First-principles data

According to r²SCAN, double perovskite Sr2YbRuO6 has a cell volume V of 268.0 Å³ and a number of formula units Z of 2.

According to GAM, Cr3Os in Pm-3n has a cell volume V (8 atoms) of 98.09 Å³.

According to HSE12, Ti2NiPd in Cmmm has a cell volume V (Z = 2) of 113.7 Å³.

According to HSE06, Ti3Ge2Si4 in C222 has a cell volume V (Z = 2) of 260.2 Å³ and a volume per atom of 14.46 Å³.

According to r²SCAN+rVV10, YCoGaTe5 in P1 has a cell volume V of 967.7 Å³, a number of formula units Z of 4 and a volume per atom of 30.24 Å³.

According to MACE-MPA-0 (machine-learned potential), Mn2Pd4InPb in R-3m has a cell volume V (hexagonal axes, 24 atoms) of 409.2 Å³.

At the PBE level, CrO2 in P42nm (remark: not the ground state) shows a cell volume V of 57.45 Å³ and a number of atoms in the cell of 6.

According to r²SCAN, Tl4ZnHgSn2S8 in P2 has a cell volume V of 440.7 Å³ and a number of atoms in the cell of 16.

According to HSE06, SrGeBr6 in R-3m (remark: doubtful: it relaxed to a cell whose proportions differ from the given one's by over 8%) has a cell volume V (hexagonal axes) of 1023 Å³ and a number of formula units Z of 3.

According to PBE, CsCl-type CoSi has a cell volume V of 21.55 Å³ and a number of atoms in the cell of 2.

According to HSE06, K2ZnO2 in Ibam has a cell volume V of 339.2 Å³, a number of formula units Z of 4 and a volume per atom of 16.96 Å³.

At the optB88-vdW level, RuIrNiAl in R3m shows a cell volume V (hexagonal axes) of 328.9 Å³, a number of formula units Z of 6 and a volume per atom of 13.71 Å³.